rock-salt magnesium sulphide in Fm-3m by SCAN → volume of the unit cell (8 atoms) 139.4 Å³
Ag6Au2Al in Immm by r2SCAN+SOC → volume of the unit cell (18 atoms) 305.5 Å³
tetragonal Zr2Pd2InBi in I-42d by HSE06 → volume of the unit cell 524.5 Å³, number of atoms in the cell 24
triclinic Ag2InGaSeTe3 in P1 by PBEsol → volume of the unit cell 239.2 Å³, number of formula units Z 1
MgRh2Se4 in Fd-3m by r2SCAN → volume of the unit cell 1198 Å³, number of formula units Z 8, volume per atom 21.39 Å³
AuBSe2 in I-42d by MACE-MPA-0 (machine-learned potential) → volume of the unit cell 315.3 Å³, number of atoms in the cell 16
hexagonal Nb2Ir2SiGe in P-6m2 by PBEsol → volume of the unit cell (6 atoms) 89.37 Å³
SbTe2Se6 in C2/m by vdW-DF-cx → volume of the unit cell 477.2 Å³, number of atoms in the cell 18
monoclinic VWCN in Pm by r2SCAN → volume of the unit cell (8 atoms) 76.30 Å³
orthorhombic Sc2Pt4SiGe in Amm2 by HSE06 → volume of the unit cell (16 atoms) 258.5 Å³
cubic Na3V5O12 in Ia-3d by r2SCAN+U → volume of the unit cell 1882 Å³, number of formula units Z 8
tetragonal GaBP2 in P-4m2 by PBEsol → volume of the unit cell (Z = 1) 61.85 Å³
MoP in P-6m2 by PBEsol → volume of the unit cell (Z = 1) 28.58 Å³
hexagonal nickel monoaluminide in P6_3/mmc by LDA → volume of the unit cell 53.54 Å³, number of atoms in the cell 4
tetragonal YAu4 in I4/mmm by r2SCAN → volume of the unit cell 203.0 Å³, number of atoms in the cell 10, volume per atom 20.30 Å³
monoclinic Sn4ZrSTe9 in Cm by r2SCAN+rVV10 → volume of the unit cell 935.9 Å³, number of atoms in the cell 30
RbY2InSe4 in P-6m2 by r2SCAN+rVV10 → volume of the unit cell 232.6 Å³, number of atoms in the cell 8
tetragonal Pt3Rh5 in I4/mmm by PBEsol → volume of the unit cell (Z = 2) 224.8 Å³
hexagonal Zr3Rh2AuAl3 in P-62m by SCAN → volume of the unit cell 156.6 Å³, number of atoms in the cell 9
hexagonal Pd6BiAs2 in P-62m by r2SCAN → volume of the unit cell (9 atoms) 150.1 Å³
rock-salt tin monoselenide in Fm-3m by TM → volume of the unit cell 211.4 Å³, number of atoms in the cell 8, volume per atom 26.42 Å³
orthorhombic Li15Sb2As3 in Cmcm by r2SCANh → volume of the unit cell 1391 Å³, number of formula units Z 4
alpha′-Ag3In in Pm-3m by r2SCAN+SOC → volume of the unit cell 73.45 Å³, number of atoms in the cell 4
TaSnSSe3 in P3m1 by r2SCAN+rVV10 → volume of the unit cell 141.6 Å³, number of atoms in the cell 6
orthorhombic Al2Cu in Cmcm by PET-OMat-S (machine-learned potential) → volume of the unit cell 174.1 Å³, number of formula units Z 4
trigonal Bi4Sb3Te in P-3m1 by r2SCAN+rVV10 → volume of the unit cell (48 atoms) 1612 Å³
orthorhombic CoRhFeGa in Pmmm by MACE-MPA-0 (machine-learned potential) → volume of the unit cell 52.08 Å³, number of formula units Z 1
tetragonal TiMo3C2N2 in I4/mmm by r2SCAN → volume of the unit cell 161.3 Å³, number of formula units Z 2
orthorhombic V2TaNbO8 in C222 by PBEsol → volume of the unit cell 288.3 Å³, number of formula units Z 2
monoclinic Pa2H4Te3 in C2/m by r2SCAN → volume of the unit cell (Z = 2) 304.9 Å³
SrCu2O2 in I41/amd by r2SCAN+D4 → volume of the unit cell 288.4 Å³, number of atoms in the cell 20
CsCl-type rubidium iodide by r2SCAN → volume of the unit cell 87.11 Å³, number of formula units Z 1, volume per atom 43.56 Å³